Computed values

r2SCAN run on B-Si-K-O glass (cation ratio B:Si:K = 43:32:25) (remark: a learned potential made the glass) finished: static relative permittivity εr = 5.52
r2SCAN run on MgIrP (P21/c) finished: ρλ product along the least favorable axis = 80.0 ×10⁻¹⁶ Ω m²
r2SCAN with HSE06's shift run on amorphous As32Ge32Te36 (remark: a learned potential made the glass; this method failed a lab check: Tauc gap, between like materials) finished: calculated Tauc band gap = 0.451 eV
r2SCAN+U run on Rb4NpO5 (I4) finished: Bader volume averaged over Rb sites = 26.2 Å³, Bader volume averaged over Np sites = 16.2 Å³, Bader volume averaged over O sites = 17.2 Å³
r2SCAN+rVV10 run on rhombohedral Al1 As1 Mg1 Se1 (R3m) finished: density ρ = 3.51 g/cm3, cohesion energy = 3.82 eV per atom
PET-MAD-S 1.6 (machine-learned potential) run on tetragonal C1 Hf1 N1 Ti1 (I4_1md) finished: lowest ω_opt(Γ) (< 0 if imaginary) = 155.3 1/cm
r2SCAN run on hexagonal Ge2 La1 Rh3 (P6/mmm) finished: reflectivity at 450 nm = 42 %, reflectivity at 550 nm = 60 %, reflectivity at 633 nm = 64 %, reflectivity at 650 nm = 63 %
r2SCAN+rVV10 shifted to the HSE06 gap run on Tl3ScSb2S6 (C2/m) finished: n(589 nm) at 42° from the a axis = 4.51, n at 589 nm along the indicatrix axis 25° from the crystallographic c axis = 4.61, refractive index along the b axis at 589 nm = 4.65